[the RPA on formation and cohesion (on r2SCAN's orbitals)] Mg2TeO5 (Cmcm, No. 63): atomisation energy per atom within the random phase approximation (RPA) = 4.31 eV atom⁻¹
[the RPA on formation and cohesion (on r2SCAN's orbitals)] SbSiTe3 (R-3, No. 148): atomisation energy per atom within the random phase approximation (RPA) = 2.90 eV atom⁻¹, compound formation energy from RPA total energies = -0.129 eV atom⁻¹